Calculated properties

| Compound | Space group | Theory | Remark | Result |
|---|---|---|---|---|
| low quartz (SiO$_2$) | - | r²SCAN | - | volume of the unit cell 113.7 Å³; number of atoms in the cell 9 |
| cubic NaBrO₃ | P2₁3 | MS2 | - | unit-cell volume (Z = 4) 299.6 Å³ |
| Fe2Ga2Ge | C2/m | SevenNet-0 (machine-learned potential) | not the ground state | cell volume 141.6 Å³; number of atoms in the cell 10 |
| hexagonal RuB$_2$S$_3$ | #182 | r²SCAN | - | cell volume V (12 atoms) 160.4 Å³ |